Q: What does PBEsol give for Rb$_{3}$K$_{2}$CuAsP [R$\bar{3}$m] (R$\bar{3}$m configuration, 100% heteroatomic pairs) (remark: doubtful)?
A: The mean electronic relative permittivity is 6.350 and the long-wavelength refractive index (mean over directions) is 2.520.

Q: What does PBEsol give for Cs$_{3}$NaW$_{2}$O$_{8}$ [P$\bar{3}$m1]?
A: The mean electronic relative permittivity is 2.867, the long-wavelength refractive index (mean over directions) is 1.693 and the birefringence (extraordinary less ordinary index) is 0.041.

Q: What does EV93 give for CuC$_{2}$N$_{3}$ (copper(I) dicyanamide) [Cmcm]?
A: The mean electronic relative permittivity is 3.714 and the long-wavelength refractive index (mean over directions) is 1.927.

Q: What does PBEsol give for YScAl$_{2}$O$_{6}$ [R$\bar{3}$]?
A: The mean electronic relative permittivity is 3.796, the long-wavelength refractive index (mean over directions) is 1.948 and the birefringence (extraordinary less ordinary index) is 0.016.

Q: What does r²SCAN+D3(BJ) give for Fr3YF6 [I4/m]?
A: The mean electronic relative permittivity is 2.280, the long-wavelength refractive index (mean over directions) is 1.510 and the birefringence (extraordinary less ordinary index) is 0.012.

Q: What does HLE16 give for Ag$_{4}$IClBr$_{2}$ [I$\bar{4}$]?
A: The mean electronic relative permittivity is 2.999 and the long-wavelength refractive index (mean over directions) is 1.732.

Task: estimate the r2SCAN result for ZrTiGe$_{2}$O$_{8}$ [I$\bar{4}$].
Answer: mean electronic relative permittivity 5.261 and long-wavelength refractive index (mean over directions) 2.294

Task: estimate the r2SCAN result for C$_{3}$H$_{6}$WN$_{2}$O$_{6}$ [P2$_{1}$/m].
Answer: mean electronic relative permittivity 2.732 and long-wavelength refractive index (mean over directions) 1.653

Task: estimate the PBEsol result for MgGaAsO [Pca21] (remark: doubtful).
Answer: mean electronic relative permittivity 8.818 and long-wavelength refractive index (mean over directions) 2.970

Task: estimate the PBEsol result for SnPbO3 [R3].
Answer: mean electronic relative permittivity 5.387 and long-wavelength refractive index (mean over directions) 2.321

Q: What does r2SCAN give for Rb2I2BrCl [P-1] (2 + 2 superlattice)?
A: The mean electronic relative permittivity is 3.161 and the long-wavelength refractive index (mean over directions) is 1.778.

Q: What does r2SCAN give for RbTe [Pbam] (remark: doubtful)?
A: The mean electronic relative permittivity is 5.262 and the long-wavelength refractive index (mean over directions) is 2.294.